Calculated properties

1. NbWO4 [I41md], (110) surface, 7.3 Å film: PBEsol+DMFT electronic heat capacity coefficient γ 3.864 mJ/(mol K²)
2. MgRh3In2 [Cmmm], (010) surface, 6.7 Å film: PBEsol+DMFT electronic heat capacity coefficient γ 6.624 mJ/(mol K²)
3. VFeCoGa [F-43m]: PBEsol+DMFT electronic heat capacity coefficient γ 28.128 mJ/(mol K²)
4. Cu3VZr2 [P4/mmm]: PBEsol+DMFT electronic heat capacity coefficient γ 26.058 mJ/(mol K²)
5. TiAgAl3 [P3m1], at 20 GPa: PBEsol+DMFT electronic heat capacity coefficient γ 7.490 mJ/(mol K²)
6. HfNbCoSi2 [I-4m2]: PBEsol+DMFT electronic heat capacity coefficient γ 16.735 mJ/(mol K²)
7. Cu3NiPt4 [P4/mmm]: PBEsol+DMFT electronic heat capacity coefficient γ 35.768 mJ/(mol K²)
8. SnNb2Ba3O9 [P-3m1], -2% biaxial strain in the (10-10) plane: PBEsol+DMFT electronic heat capacity coefficient γ 18.91 mJ/(mol K²)
9. Bi2ZnNb6 [P-62m], on the lattice of Zr6ZnBi2: PBEsol+DMFT electronic heat capacity coefficient γ 24.462 mJ/(mol K²)
10. CoCuAl5 [R3m], (11-20) surface, 4.2 Å film: PBEsol+DMFT electronic heat capacity coefficient γ 38.458 mJ/(mol K²)
11. Mo2ZrN3 [P4/mmm]: PBEsol+DMFT electronic heat capacity coefficient γ 11.976 mJ/(mol K²)
12. VTaAsP [Imm2]: PBEsol+DMFT electronic heat capacity coefficient γ 1.356 mJ/(mol K²)